1. LuAgO<sub>2</sub> (space group P6<sub>3</sub>/mmc, #194): DFT (r2SCAN) volume of the unit cell (Z = 2) 124.8 Å³, volume per atom 15.60 Å³
2. Nb<sub>3</sub>Ga (space group Pmmn, #59): DFT (r2SCAN) volume of the unit cell 138.5 Å³, number of formula units Z 2
3. BaGeF<sub>6</sub> (space group R-3, #148): DFT (PBEsol) (remark: doubtful) volume of the unit cell (hexagonal axes, Z = 3) 388.2 Å³
4. HfTiH<sub>2</sub> (space group Pm, #6): SevenNet-l3i5 (machine-learned potential) volume of the unit cell 136.2 Å³, number of formula units Z 3
5. LuAgMg<sub>4</sub>S<sub>6</sub> (space group Fddd, #70): DFT (r2SCAN) volume of the unit cell 1790 Å³, number of formula units Z 8
6. NaNp2F8 (space group P-1): DFT (r2SCAN) volume of the unit cell (Z = 1) 155.2 Å³
7. Sr<sub>8</sub>Pt<sub>2</sub>Au (space group C2/m, #12): DFT (r2SCAN) volume of the unit cell 900.5 Å³, number of formula units Z 2, volume per atom 40.93 Å³
8. Li<sub>3</sub>IrPd<sub>4</sub>Cd<sub>4</sub>In<sub>4</sub> (space group P-43m, #215): r2SCAN+rVV10 volume of the unit cell 269.8 Å³, number of formula units Z 1
9. CrZn<sub>3</sub>Ir<sub>5</sub> (space group Imm2, #44): DFT (PBEsol) volume of the unit cell (18 atoms) 242.6 Å³
10. AgZn<sub>2</sub>InSe<sub>4</sub> (space group I-42m, #121): AM05 volume of the unit cell (16 atoms) 399.8 Å³
11. NaH (space group R3m): DFT-LDA volume of the unit cell (hexagonal axes, 12 atoms) 157.6 Å³
12. tetragonal beta-Bi<sub>2</sub>O<sub>3</sub>: DFT (r2SCAN) volume of the unit cell 346.4 Å³, number of formula units Z 4